Computed values

| Crystal | Symmetry | System | Method | Lattice thermal conductivity in 100 nm grains [W/(m K)] | Isochoric heat capacity [MJ/(m³ K)] |
|---|---|---|---|---|---|
| Mn2(SO4)3 | R-3 | at 600 K | r2SCAN+U | 1.1 | 2.76 |
| KYBeF6 | P21/m | at 300 K | r²SCAN | 1.2 | 2.56 |